Computed values

crystal; space group; case; functional; calculated band gap [eV]
GaAl2As2Bi; Cm, #8; -; HSE; 0.85
Ge3Te4; R-3m, #166; -; rev-vdW-DF2; 0.00
Mg2SnHg2S5; R3m; -; HSE; 0.00
Ti3In5; Cmmm; -; r²SCAN; 0.00
Cu3Ga2Cr12Se24; I-4m2, #119; -; HSE; 0.00
In2SnSe4; C2/m, #12; -; HSE; 0.14
Cs2LiAgCl4; P4mm; -; HSE; 4.16
Ti2SnSSe5; P3m1, #156; at the lattice parameters of Hf2SnSSe5; HSE06+D3(BJ); 0.64